Calculated properties

Re₃H (space group Immm, no. 71) was studied in rev-vdW-DF2, where its net magnetic moment equals 0.00 μB per formula unit.

DyGa3 (space group R-3m) was studied in DFT (r2SCAN) (remark: 4f moments left out), where its net magnetic moment equals 0.00 μB per formula unit.

CaMn₂S₃ (space group P3̄m1, no. 164) was studied in PBE+D2 (remark: another spin order may be lower), where its net magnetic moment equals 9.72 μB/formula unit.

Within DFT (r2SCAN), Na₂CdS₂ (space group C2/c, no. 15) is found to have a total magnetic moment of 0.00 μB/formula unit.

K₂CdFeF₆ (space group I4/mmm, no. 139) was studied in r2SCAN+U, where its total magnetic moment equals 0.00 μB/formula unit.

MoOS (space group F4̄3m, no. 216) was studied in DFT-PBE (remark: another spin order may be lower), where its magnetic moment per formula unit equals 2.00 μB.

Ba₂AmTaO₆ (space group C2/m, no. 12) was studied in DFT (r2SCAN), where its M_tot per f.u. equals 6.0 Bohr magnetons.

SrCaGa (space group Pnma, no. 62) was studied in DFT (r2SCAN), where its total spin moment per formula unit equals 0.9 μB.

calcium monoaluminate (CaAl₂O₄) (space group I4̄, no. 82) was studied in DFT (r2SCAN), where its magnetic moment per formula unit equals 0.00 μB.

CsRb3KHg (space group P21/m) was studied in DFT (r2SCAN), where its net magnetic moment equals 0.00 μB/formula unit.

Within DFT (r2SCAN), LiCaFeF6 (space group P42nm) (remark: the magnetic order is undecided) is found to have a total magnetic moment of 5.00 μB per formula unit.

Within DFT-PBEsol, MnFe5Co (space group Cm) (remark: another spin order may be lower) is found to have a total spin moment of 14.80 μB per formula unit.